Ir-Ag-Ga compound Ir2AgGa2 in P4/mbm by r2SCAN → ⟨V_Bader⟩(Ir) 18.8 Å^3, ⟨V_Bader⟩(Ag) 16.4 Å^3, ⟨V_Bader⟩(Ga) 11.1 Å^3
Ag3TcI2Cl6 in C2/m by r2SCAN+rVV10 → ⟨V_Bader⟩(Ag) 19.8 Å^3, ⟨V_Bader⟩(Tc) 12.4 Å^3, ⟨V_Bader⟩(I) 38.6 Å^3, ⟨V_Bader⟩(Cl) 26.0 Å^3
SnAg2GeBr6 in R3 by r2SCAN+rVV10 → ⟨V_Bader⟩(Ag) 20.7 Å^3, ⟨V_Bader⟩(Sn) 25.0 Å^3, ⟨V_Bader⟩(Ge) 19.4 Å^3, ⟨V_Bader⟩(Br) 35.5 Å^3
Rb2BaHg2Se4 (rubidium barium mercury selenide) in C2/m by r2SCAN+rVV10 → ⟨V_Bader⟩(Rb) 29.8 Å^3, ⟨V_Bader⟩(Ba) 26.6 Å^3, ⟨V_Bader⟩(Hg) 25.8 Å^3, ⟨V_Bader⟩(Se) 38.4 Å^3
Ti-Zn compound TiZn in P4/mmm by r2SCAN → ⟨V_Bader⟩(Ti) 12.2 Å^3, ⟨V_Bader⟩(Zn) 18.5 Å^3
Y-Pt-Al compound Y2Pt2Al in Immm by r2SCAN → ⟨V_Bader⟩(Y) 15.7 Å^3, ⟨V_Bader⟩(Pt) 29.8 Å^3, ⟨V_Bader⟩(Al) 12.9 Å^3
SrPdI4O12 in P1 by r2SCAN → ⟨V_Bader⟩(Sr) 17.5 Å^3, ⟨V_Bader⟩(Pd) 18.3 Å^3, ⟨V_Bader⟩(I) 16.7 Å^3, ⟨V_Bader⟩(O) 15.6 Å^3
Y-Sc-Au-Ga compound YScAu2Ga2 in P-3m1 by r2SCAN → ⟨V_Bader⟩(Y) 16.0 Å^3, ⟨V_Bader⟩(Sc) 11.0 Å^3, ⟨V_Bader⟩(Au) 27.4 Å^3, ⟨V_Bader⟩(Ga) 17.7 Å^3
Ag3GeTe4 in I-42m by r2SCAN+rVV10 → ⟨V_Bader⟩(Ag) 24.7 Å^3, ⟨V_Bader⟩(Ge) 21.1 Å^3, ⟨V_Bader⟩(Te) 37.2 Å^3
C5H11NO2S in C2/c by r2SCAN+rVV10 → ⟨V_Bader⟩(C) 7.8 Å^3, ⟨V_Bader⟩(H) 5.3 Å^3, ⟨V_Bader⟩(O) 17.0 Å^3, ⟨V_Bader⟩(N) 12.5 Å^3, ⟨V_Bader⟩(S) 28.3 Å^3
Hf-V-Ru compound Hf2V2Ru in I4/mmm by r2SCAN → ⟨V_Bader⟩(Hf) 15.1 Å^3, ⟨V_Bader⟩(V) 16.4 Å^3, ⟨V_Bader⟩(Ru) 22.0 Å^3
Ba5H4S2 in R-3m by r2SCAN+rVV10 → ⟨V_Bader⟩(Ba) 32.6 Å^3, ⟨V_Bader⟩(H) 16.5 Å^3, ⟨V_Bader⟩(S) 37.0 Å^3
Sc-Mg-Pt-Zn compound Sc2MgPt4Zn in R-3m by r2SCAN → ⟨V_Bader⟩(Sc) 9.5 Å^3, ⟨V_Bader⟩(Mg) 5.2 Å^3, ⟨V_Bader⟩(Pt) 23.5 Å^3, ⟨V_Bader⟩(Zn) 11.7 Å^3
Sr-Pd-Cu compound Sr3Pd2Cu4 in C2/m by r2SCAN → ⟨V_Bader⟩(Sr) 19.4 Å^3, ⟨V_Bader⟩(Pd) 28.3 Å^3, ⟨V_Bader⟩(Cu) 21.7 Å^3
HfMoSb4 (hafnium molybdenum antimonide) in Cm by r2SCAN → ⟨V_Bader⟩(Hf) 15.2 Å^3, ⟨V_Bader⟩(Mo) 17.2 Å^3, ⟨V_Bader⟩(Sb) 26.6 Å^3
WHgO3F2 in P21/m by r2SCAN → ⟨V_Bader⟩(Hg) 19.9 Å^3, ⟨V_Bader⟩(W) 8.8 Å^3, ⟨V_Bader⟩(O) 16.3 Å^3, ⟨V_Bader⟩(F) 14.5 Å^3